Calculated properties

At the r2SCAN level, CsNaC2 (Pbcm) shows an energy above hull of 167 meV/atom, a cohesive energy of 4.13 eV/atom and a density of 3.19 g/cm³.
According to r2SCAN+U, CuGa₂O₁₀Se₃ (Pmna) has an energy above hull of 10 meV/atom and a density of 4.73 g/cm³.
At the r2SCAN+U level, MoTiLiO₄ (Cmcm) shows an energy above hull of 46 meV/atom and a density of 4.41 g/cm³.
According to r2SCAN+rVV10, CaNaK₂Br₅ (Cmc2₁) has an energy above hull of 33 meV/atom, a cohesive energy of 3.43 eV/atom and a density of 3.12 g/cm³.
According to r2SCAN+rVV10, CuFr₂AsBr₆ (Fm3̄m) has an energy above hull of 28 meV/atom, a density of 5.82 g/cm³ and a formation energy with spin-orbit coupling of -1.095 eV/atom.
At the r2SCAN+rVV10 level, AlTl₃Br₆ (Cmc2₁) shows an energy above hull of 50 meV/atom, a cohesive energy of 3.03 eV/atom, a density of 5.08 g/cm³ and a formation energy with spin-orbit coupling of -1.005 eV/atom.
According to r2SCAN+rVV10, Tl4ICl3 (Cmmm) has an energy above hull of 50 meV/atom, a cohesive energy of 2.89 eV/atom, a density of 6.30 g/cm³ and a formation energy with spin-orbit coupling of -0.955 eV/atom.
At the r2SCAN+rVV10 level, BOF (Cm) shows an energy above hull of 81 meV/atom, a cohesive energy of 6.06 eV/atom and a density of 2.31 g/cm³.
At the r2SCAN+rVV10 level, GeBr2 (Cmce) shows an energy above hull of 20 meV/atom, a cohesive energy of 2.88 eV/atom and a density of 4.35 g/cm³.
According to r2SCAN+U, MnZn₃O₄ (Pmn2₁) has an energy above hull of 12 meV/atom and a density of 5.35 g/cm³.
At the r2SCAN+rVV10 level, C₁₄H₁₀HgN₆S₂ (C2/c) shows an energy above hull of 309 meV/atom, a cohesive energy of 4.93 eV/atom, a density of 2.17 g/cm³ and a formation energy with spin-orbit coupling of 0.128 eV/atom.
At the r2SCAN level, Zn₄Yb₈Ba₅O₂₁ (I4/m) shows an energy above hull of 0.0 meV/atom, a cohesive energy of 5.35 eV/atom, a density of 8.46 g/cm³ and a formation energy with spin-orbit coupling of -2.957 eV/atom.
According to r2SCAN, K4MgZnSn2 (C2/m) has an energy above hull of 0.0 meV/atom, a cohesive energy of 1.89 eV/atom, a density of 2.71 g/cm³ and a formation energy with spin-orbit coupling of -0.252 eV/atom.
At the r2SCAN level, ScCuKF₆ (C2) shows an energy above hull of 54 meV/atom, a cohesive energy of 4.73 eV/atom and a density of 3.01 g/cm³.
At the r2SCAN level, HfCu₂SeS₂ (C2/m) shows an energy above hull of 18 meV/atom, a cohesive energy of 4.73 eV/atom, a density of 6.25 g/cm³ and a formation energy with spin-orbit coupling of -0.962 eV/atom.
According to r2SCAN+rVV10, Bi2CuPaS6 (R3) has an energy above hull of 79 meV/atom, a cohesive energy of 4.28 eV/atom, a density of 5.98 g/cm³ and a formation energy with spin-orbit coupling of -0.769 eV/atom.
At the r2SCAN level, RbKZrF6 (P-31c) shows an energy above hull of 44 meV/atom, a cohesive energy of 5.04 eV/atom and a density of 2.96 g/cm³.
At the r2SCAN level, Ga₃CoTb₈ (P6₃mc) (remark: 4f levels left out) shows an energy above hull of 0.0 meV/atom, a density of 8.50 g/cm³ and a net moment without 4f moments of 0.00 μB per formula unit.
According to r2SCAN+rVV10, Rb11O5Br (C2/m) has an energy above hull of 73 meV/atom, a cohesive energy of 2.62 eV/atom and a density of 3.86 g/cm³.
According to r2SCAN, PuRbP₂S₇ (P2₁/c) has an energy above hull of 0.0 meV/atom, a cohesive energy of 3.88 eV/atom, a density of 3.61 g/cm³ and a formation energy with spin-orbit coupling of -1.011 eV/atom.
According to r2SCAN, SnHg₃S₂F₆ (P3̄m1) has an energy above hull of 0.0 meV/atom, a cohesive energy of 3.09 eV/atom, a density of 6.69 g/cm³ and a formation energy with spin-orbit coupling of -1.763 eV/atom.
At the r2SCAN level, SrAg2SiSe2S2 (C2) shows an energy above hull of 22 meV/atom, a cohesive energy of 3.84 eV/atom and a density of 4.87 g/cm³.
According to r2SCAN, ThPd₃Ba₄O₁₂ (R3̄m) has an energy above hull of 4 meV/atom, a cohesive energy of 5.19 eV/atom, a density of 7.05 g/cm³ and a formation energy with spin-orbit coupling of -2.170 eV/atom.
According to r2SCAN+rVV10, Cs3Pm2TmTe6 (C2/m) (remark: 4f levels left out) has an energy above hull of 3 meV/atom, a density of 5.66 g/cm³ and a formation energy with spin-orbit coupling of -1.651 eV/atom.